{"formula": "Na2BaS4", "sg": "No. 140", "xc": "r2SCAN+rVV10 with independent particles and HSE06's gap", "polarization anisotropy of the absorption onset [eV]": 0.03, "ε_∞ (IPA)": 4.21, "photovoltaic efficiency limit for an absorber thickness of 500 nm [%]": 3.0, "optical absorption coefficient α at 589 nm [per μm]": 0.00}
{"formula": "TeSe", "sg": "No. 1", "xc": "r2SCAN with independent particles and HSE06's gap", "polarization anisotropy of the absorption onset [eV]": 0.31, "ε_∞ (IPA)": 27.62, "photovoltaic efficiency limit for an absorber thickness of 500 nm [%]": 22.0, "optical absorption coefficient α at 589 nm [per μm]": 95.47}